When CsSrBiBr6 (space group P312) is calculated with DFT (PBEsol), the unit cell volume (9 atoms) is 393.1 Å³ and the volume per atom is 43.68 Å³.
We ran DFT (r2SCAN) on CaAu (space group Cmcm) and found that its volume of the conventional unit cell is 201.7 Å³ and its number of atoms in the cell is 8.
When Ge5Si3 (space group Cm) is calculated with B3LYP+SOC, the volume of the conventional unit cell (16 atoms) is 361.3 Å³.
When AcBC2N2 (space group P-1) is calculated with DFT (PBEsol), the volume of the unit cell (Z = 2) is 178.0 Å³.
We ran DFT (r2SCAN) on Ba4Nb25O40 (space group P2/m) and found that its unit cell volume (Z = 1) is 900.5 Å³ and its volume per atom is 13.05 Å³.
When CaCu4P2 (space group P4_2/mnm) is calculated with DFT (r2SCAN), the conventional cell volume is 198.9 Å³ and the number of atoms in the cell is 14.
When Na5SbO5 (space group C2/m) is calculated with hybrid DFT (HSE06), the volume of the conventional unit cell (Z = 2) is 287.5 Å³ and the volume per atom is 13.07 Å³.
We ran DFT (PBEsol) on Cs2SrZn2Se3S (space group Cm) and found that its cell volume V is 529.1 Å³ and its number of formula units Z is 2.
We ran optB86b-vdW on lithium iodide (LiI) (space group Fm-3m) and found that its unit cell volume is 211.4 Å³ and its number of atoms in the cell is 8.
When perovskite potassium magnesium trifluoride (space group Pm-3m) is calculated with WC, the conventional cell volume (Z = 1) is 63.65 Å³.
We ran hybrid DFT (HSE06) on BaCo3Pb2 (space group P6/mmm) (remark: doubtful: the cell isn't fully relaxed) and found that its unit cell volume is 142.0 Å³ and its number of formula units Z is 1.
When U3N5 (space group C2/m) is calculated with DFT (r2SCAN), the cell volume V (Z = 8) is 906.9 Å³ and the volume per atom is 14.17 Å³.
When TmBiTe3 (space group R3m) is calculated with r2SCAN+rVV10, the volume of the conventional unit cell (hexagonal axes) is 507.8 Å³ and the number of formula units Z is 3.
When NbAl4 (space group Cmcm) is calculated with DFT (r2SCAN), the unit cell volume (20 atoms) is 317.2 Å³.
We ran PET-OMat-S (machine-learned potential) on SnGe2CSi8 (space group Cm) and found that its unit cell volume (Z = 2) is 479.9 Å³.
We ran DFT (r2SCAN) on Ni5ZnGa2 (space group Cmmm) and found that its conventional cell volume is 182.1 Å³ and its number of formula units Z is 2.
When Ba3Ga2Sn7 (space group P2/m) is calculated with DFT (r2SCAN), the unit-cell volume is 367.1 Å³ and the number of atoms in the cell is 12.
When TiNiGe (space group P3m1) is calculated with DFT (r2SCAN), the unit cell volume is 218.1 Å³ and the number of atoms in the cell is 15.
We ran PET-OMat-S (machine-learned potential) on Ga2InPSb2 (space group P3m1) and found that its cell volume (Z = 1) is 174.2 Å³.
When Li2MgCl4 (space group Cmmm) is calculated with LAK, the unit cell volume (14 atoms) is 272.6 Å³ and the volume per atom is 19.47 Å³.
We ran PBE0 on RbReO4 (space group F-43m) and found that its conventional cell volume is 590.9 Å³ and its number of atoms in the cell is 24.
When Ni2RuZn (space group P4/mmm) is calculated with DFT (r2SCAN), the cell volume (Z = 1) is 47.48 Å³.
We ran DFT (r2SCAN) on NiPdSi2 (space group Pmn21) and found that its conventional cell volume is 107.3 Å³ and its number of formula units Z is 2.
We ran PET-OMat-S+D3(BJ) (machine-learned potential) on Mg3Zn5S5Se3 (space group P3m1) and found that its volume of the conventional unit cell is 347.1 Å³, its number of formula units Z is 1 and its volume per atom is 21.69 Å³.
We ran DFT (PBEsol) on Y5HfZn6 (space group Immm) and found that its unit cell volume is 501.7 Å³, its number of formula units Z is 2 and its volume per atom is 20.90 Å³.
We ran r2SCAN+rVV10 on beta-trisilicon tetranitride and found that its volume of the unit cell (Z = 2) is 145.1 Å³.
We ran hybrid DFT (HSE06) on hafnium tungstate (HfW2O8) (space group C2/c) and found that its conventional cell volume is 581.2 Å³ and its number of atoms in the cell is 44.
When AcLaTl2Se2S2 (space group P2/m) is calculated with r2SCAN+SOC, the unit cell volume is 255.3 Å³, the number of atoms in the cell is 8 and the volume per atom is 31.92 Å³.
When Ni2In2Sn (space group P-3m1) is calculated with DFT (r2SCAN), the unit cell volume is 88.15 Å³, the number of formula units Z is 1 and the volume per atom is 17.63 Å³.
When BaMn3O6 (space group C2/m) is calculated with DFT (r2SCAN), the cell volume V (40 atoms) is 459.6 Å³ and the volume per atom is 11.49 Å³.
We ran r2SCAN+rVV10 on SrCoS2O8 (space group C2/m) and found that its conventional cell volume (Z = 2) is 304.6 Å³.
We ran DFT (PBE) on Cr3Pt (space group Pm-3n) and found that its volume of the unit cell is 106.5 Å³, its number of atoms in the cell is 8 and its volume per atom is 13.31 Å³.